First-principles data

According to HSE06 + SOC, holes in K2B6H6 (space group Fm-3m) (remark: The holes are so heavy that they may hop rather than move in bands, which the calculation assumes) has a Seebeck coefficient S at room temperature and doping concentration 1e+18 cm⁻³ of 811 uV/K, a Seebeck coefficient S at room temperature and doping concentration 1e+19 cm⁻³ of 612 uV/K, a Seebeck coefficient S at room temperature and doping concentration 1e+20 cm⁻³ of 414 uV/K and a Seebeck coefficient S at room temperature and doping concentration 1e+21 cm⁻³ of 216 uV/K. According to r²SCAN, Na5NiO2S (space group P4/mmm) has an E above hull of 19 meV/atom, a cohesive energy of the solid of 3.32 eV/atom and a ρ_calc of 2.39 g cm⁻³. At the r²SCAN level, La2Ni4SbAs3 (space group P-4m2) shows a CIELAB lightness L* of 74, an a* of -3, a CIE 1976 b* coordinate of 5 and a metric chroma C*_ab of 6. According to r²SCAN, NaNS2O4F2 (space group P2_1/c) has a C44 of 11.2 GPa, a C55 of 5.1 GPa, a C66 of 7.4 GPa, a C15 of 1.9 GPa, a C25 of 0.4 GPa and a C35 of -1.6 GPa. At the r2SCAN+rVV10 level, 6H-RbMgCl3 (space group P63/mmc) shows a formation energy per atom of -2.31 eV/atom. At the PBEsol+DMFT level, Ca3Cu2O5 (space group Immm) (remark: doubtful: the run may have ended in a false, metastable or unconverged electronic or spin state) shows a long-time d-shell moment in the paramagnet (maximum over sites) of 0.565 Bohr magnetons and a largest instantaneous d-electron local moment of 0.868 Bohr magnetons. According to r²SCAN, Ca5Pd2Ag2 (space group Cmce) has a Re ε_r at 633 nm wavelength of -7.3 and an imaginary permittivity ε″ at 633 nm of 11. At the r²SCAN level, Ca2Zn3Ga (space group Fmmm) shows a calculated band-gap energy of 0.00 eV. According to r2SCAN+SOC, CaAuSi3 (space group I4mm) has a near-Fermi-level density of states (DOS, window half-width ≈ 0.2 eV) of 0.241 states/eV per atom. At the r²SCAN level, RuRh (space group P-6m2) shows a volume of 13.6 A^3/atom. According to OFR2, ordered Ge0.5SiSn0.5PbC2 (space group P1) (+1% [001] uniaxial strain, lateral dimensions fixed) has an elastic strain energy of 1.061 meV/atom and a σ (uniaxial, tension positive) of 2.414 GPa. At the DD-RSH-CAM level, AgMn2InTe4 (space group I-42m) shows a net magnetic moment μ of 0.00 Bohr magnetons per atom. At the r²SCAN level, olivine LiInGeO4 shows a bulk/shear modulus ratio of 1.82, a longitudinal speed of sound of 5.84 km s⁻¹, a v_t of 3.29 km s⁻¹, an average sound velocity of 3.66 km s⁻¹, a T_Debye of 480 K and a theoretical minimum κ_L of 1.3 W/m-K. At the GGA-PBEsol level, La5Nb2O12 (space group C2/m) (+0.75% strain applied along the [100] axis) shows a volume of 15.3 A^3/atom. At the r²SCAN level, Sr2YSbO6 (space group P21/c) shows a F_vib(50 K) of 58 meV/atom, a F_vib(100 K) of 56 meV/atom, a F_vib(200 K) of 45 meV/atom, a F_vib(298 K) of 25 meV/atom, a F_vib(600 K) of -71 meV/atom and a F_vib(1000 K) of -256 meV/atom. At the r²SCAN level, a (310)-oriented surface of ordered Hf0.75Zr0.25N (space group Pm-3m) shows a surface energy σ of 2.17 J m-2. According to r2SCAN + SOC, p-type conduction in ordered Sn0.25Ge0.25Si0.5 (space group I-42d) (remark: The undoped crystal's own electrons and holes change the coefficient by 10 μV/K or more up to 10¹⁹ per cm³ at 900 K, and the second set's often at heavier doping and lower temperature too. Those values hang on the gap, and on giving electrons and holes the same relaxation time. r2SCAN usually makes a gap too narrow. HSE06 gives these bands a gap of 0.97 eV) has a peak τ-scaled power factor σS²/τ at room temperature under the constraint abs(S) ≥ 100 μV K⁻¹ of 7.0 ×10¹⁰ W/(m K² s) and a peak τ-scaled power factor σS²/τ at 600 K under the constraint abs(S) ≥ 100 μV K⁻¹ of 28 ×10¹⁰ W/(m K² s). At the r²SCAN level, YbNiIr (space group Imma) shows a net magnetic moment μ of 0.14 Bohr magnetons per atom. At the GFN1-xTB (tight binding) level, ordered AlSb0.25P0.75 (space group P2_1) (remark: without LO-TO splitting) shows a highest phonon wavenumber at q = 0 (without LO–TO splitting) of 422 cm-1. According to r²SCAN, a (100)-oriented surface of VMn2Al5 (space group I4/mmm) (5.7 Å thick film) (remark: doubtful: it includes the strain energy of another functional's geometry) has a surface energy σ of 1.75 J m-2. According to SevenNet-l3i5 (machine-learned potential), Cu5PtNi2 (space group I4/mmm) has a Hill shear modulus of 55.02 GPa, a Hill Young's modulus E_H of 148.9 GPa, an elastic tensor component C11 of 222.8 GPa, an elastic tensor component C12 of 147.3 GPa, an elastic tensor component C13 of 150.1 GPa and an elastic tensor component C33 of 191.7 GPa. According to r2SCAN+rVV10, Na2AgCaBr5 (space group Cmc2_1) has an electron effective mass for density of states calculations of 0.36 m0, an effective DOS N_c (T = 300 K) of 5.5e+18 cm^-3, a spacing of the two lowest CBs of 0.86 eV, an effective mass of holes of 4.1 m0, a density of states effective mass of holes of 4.6 m0 and a N_v at room temperature of 2.5e+20 cm^-3. According to GGA-PBEsol, Ti2NbAl2 (space group Amm2) has a near-Fermi-level density of states (DOS, window half-width ≈ 0.2 eV) of 0.852 states/eV per atom, a direction-averaged Drude plasma frequency of 2.944 eV and a ρ_0λ averaged over transport directions of 15.87 10⁻¹⁶ Ω m². At the r²SCAN level, MgAgSn (space group F-43m) shows a total DOS at the Fermi energy calculated with SOC of 0.34 per eV per atom. According to r2SCAN+rVV10, a-Sb41Te31Se28 (remark: a learned potential made the glass; its conductivities tend to be high) has a Cahill minimum lattice thermal conductivity at room temperature of 0.25 W/m-K, a glass-limit thermal conductivity from Cahill's formula for T ≫ Θ_D of 0.26 W/m-K, a longitudinal acoustic velocity of 2.28 km s⁻¹ and a S-wave velocity of 1.24 km s⁻¹. According to r²SCAN, Sr2NiSi3 (space group P-62m) has a formation energy per atom of -0.53 eV/atom. According to r2SCAN+rVV10, Cd2RuCl6 (space group C2/m) has an energy above the convex hull of competing phases of 43 meV/atom and a cohesive energy of the solid of 3.04 eV/atom. According to r2SCAN+rVV10, Sr3AlO4F (space group I4/mcm) (temperature: 300) has a lattice thermal conductivity along the most conductive direction at room temperature (BTE, r2SCAN) of 2.37 W/m-K, a directionally averaged lattice thermal conductivity κ_l at room temperature for a monoisotopic composition (Peierls–Boltzmann equation, r2SCAN) of 2.34 W/m-K, a four-phonon contribution to the total scattering rate of heat-carrying phonons at room temperature (BTE, r2SCAN) of 19.2 %, a κ-weighted median phonon MFP (r2SCAN, BTE, 300 K) of 6.5 nm, a phononic thermal conductivity κ_ph parallel to the crystallographic a axis at room temperature from the BTE at the r2SCAN level of 2.37 W/m-K and a component of the lattice thermal conductivity tensor along b at room temperature (DFT-r2SCAN, BTE) of 2.37 W/m-K. At the r²SCAN level, Ca2Ir2GaGe3 (space group Cm) (remark: metallic, and in good metals electrons carry most of the heat) shows a bulk/shear modulus ratio of 1.84, a longitudinal speed of sound of 3.95 km s⁻¹, a v_t of 2.22 km s⁻¹, an average sound velocity of 2.47 km s⁻¹, a T_Debye of 276 K and a theoretical minimum κ_L of 0.66 W/m-K. At the r2SCAN with HSE06 band edges level, O vacancy in LiNbO3-type ZnGeO3 (space group R3c) (in the growth that favours it most) (remark: further charges may be stable) shows a ΔE_f(q = +2) with the Fermi energy at the VBM of -3.54 eV, a ΔE_f(q = +1) with the Fermi energy at the VBM of -0.69 eV and a ΔE_f(q = 0) with the Fermi energy at the VBM of 1.93 eV. According to r2SCAN+rVV10, a (110)-oriented surface of AgNb2PS10 (space group C2/c) (S-terminated, with AgS3, P, Ag and S beneath, from the bulk band edges) has a surface electron affinity χ of 3.99 eV. At the r2SCAN+rVV10 level, RuIrTaSe6 (space group P-31c) shows a net magnetic moment μ of 0.00 Bohr magnetons per atom.